Calculations on GeC [R-3m] (+1.2% biaxial strain in the (0001) plane) with PBEsol on HSE06 bands with spin–orbit coupling (remark: doubtful) yield a μe at 300 K (⊥ strained plane) of 467.9 cm²/Vs, an orientation-averaged mobility of holes at 300 K of 548.4 cm²/Vs, an average hole drift mobility in the plane of strain at 300 K of 765.5 cm²/Vs and a μh (300 K, perpendicular to the strained plane) of 114.2 cm²/Vs.
Calculations on TiSi2C3 [I-4m2] (+3% biaxial strain in the (001) plane) with PBEsol on HSE06 bands with spin–orbit coupling (remark: doubtful) yield a μe at 300 K (⊥ strained plane) of 49.47 cm²/Vs, an orientation-averaged mobility of holes at 300 K of 212.7 cm²/Vs and a μh (300 K, perpendicular to the strained plane) of 261.8 cm²/Vs.